With r²SCAN+U, we obtain for tetragonal ScZrMoO6 in P42nm (at 300 K) a lattice thermal conductivity of 5.8 W/(m K), an isotopically pure lattice thermal conductivity of 5.9 W/(m K), a lattice thermal conductivity in 100 nm grains of 4.5 W/(m K), a lattice thermal diffusivity of 2.2 mm²/s, an isochoric heat capacity of 2.64 MJ/(m³ K) and a heat capacity weighted anharmonic linewidth percent of frequency of 3.2.
Calculations on orthorhombic ordered Ba0.75Ca0.25Se in Cmmm (at 300 K) with r²SCAN+rVV10 yield a lattice thermal conductivity (a) of 3.5 W/(m K), a lattice thermal conductivity (b) of 3.1 W/(m K) and a lattice thermal conductivity (c) of 3.8 W/(m K).
Calculations on monoclinic Na2TeO3 in P21/c (at 300 K) with r2SCAN yield a lattice thermal conductivity of 1.8 W/(m K), an isotopically pure lattice thermal conductivity of 1.8 W/(m K), a lattice thermal conductivity in 100 nm grains of 1.5 W/(m K), a lattice thermal diffusivity of 0.76 mm²/s, an isochoric heat capacity of 2.40 MJ/(m³ K) and a heat capacity weighted anharmonic linewidth percent of frequency of 4.8.
Calculations on monoclinic OsO3F2 in P21/c (at 300 K) with r²SCAN+rVV10 yield a lattice thermal conductivity of 1.1 W/(m K), an isotopically pure lattice thermal conductivity of 1.1 W/(m K), a lattice thermal conductivity in 100 nm grains of 1.0 W/(m K), a lattice thermal diffusivity of 0.48 mm²/s, an isochoric heat capacity of 2.40 MJ/(m³ K) and a heat capacity weighted anharmonic linewidth percent of frequency of 3.7.
With r2SCAN, we obtain for cubic Pt in Fm-3m (at 600 K) (remark: metallic, and in good metals electrons carry most of the heat; by r2SCAN, their part is 79 W/(m K) at 300 K; the lattice part leaves out scattering by electrons, so may be too high) a lattice thermal conductivity of 4.3 W/(m K), an isotopically pure lattice thermal conductivity of 4.3 W/(m K), a lattice thermal conductivity in 100 nm grains of 3.7 W/(m K), a lattice thermal diffusivity of 1.6 mm²/s, an isochoric heat capacity of 2.69 MJ/(m³ K) and a heat capacity weighted anharmonic linewidth percent of frequency of 4.4.
With r²SCAN+U, we obtain for orthorhombic YFeO3 (at 300 K) a lattice thermal conductivity (a) of 5.6 W/(m K), a lattice thermal conductivity (b) of 5.5 W/(m K) and a lattice thermal conductivity (c) of 6.0 W/(m K).
Calculations on monoclinic ordered CuIn0.5Al0.5SeS in C2 (at 300 K) with r2SCAN yield a lattice thermal conductivity of 5.1 W/(m K), an isotopically pure lattice thermal conductivity of 5.2 W/(m K), a lattice thermal conductivity in 100 nm grains of 2.2 W/(m K), a lattice thermal diffusivity of 2.9 mm²/s, an isochoric heat capacity of 1.78 MJ/(m³ K) and a heat capacity weighted anharmonic linewidth percent of frequency of 2.9.
With r2SCAN, we obtain for monoclinic YAuO3 in P21/m (at 300 K) a lattice thermal conductivity (a) of 10 W/(m K), a lattice thermal conductivity (b) of 19 W/(m K) and a lattice thermal conductivity (c) of 15 W/(m K).
With r2SCAN, we obtain for triclinic Sm3(BO3)S3 in P-1 (at 600 K) a lattice thermal conductivity (a) of 1.9 W/(m K), a lattice thermal conductivity (b) of 1.5 W/(m K) and a lattice thermal conductivity (c) of 1.7 W/(m K).
Calculations on SrPt(BO3)2 in R-3 (at 600 K) with r2SCAN yield a lattice thermal conductivity (a) of 6.0 W/(m K), a lattice thermal conductivity (b) of 6.0 W/(m K) and a lattice thermal conductivity (c) of 2.7 W/(m K).
Calculations on YF3 in P63/m (at 300 K) with r2SCAN yield a lattice thermal conductivity of 7.3 W/(m K), an isotopically pure lattice thermal conductivity of 7.3 W/(m K), a lattice thermal conductivity in 100 nm grains of 5.2 W/(m K), a lattice thermal diffusivity of 2.8 mm²/s, an isochoric heat capacity of 2.64 MJ/(m³ K) and a heat capacity weighted anharmonic linewidth percent of frequency of 2.0.
Calculations on As2O5 in P41212 (at 300 K) with r2SCAN yield a lattice thermal conductivity of 5.0 W/(m K), an isotopically pure lattice thermal conductivity of 5.1 W/(m K), a lattice thermal conductivity in 100 nm grains of 3.9 W/(m K), a lattice thermal diffusivity of 2.2 mm²/s, an isochoric heat capacity of 2.30 MJ/(m³ K) and a heat capacity weighted anharmonic linewidth percent of frequency of 1.9.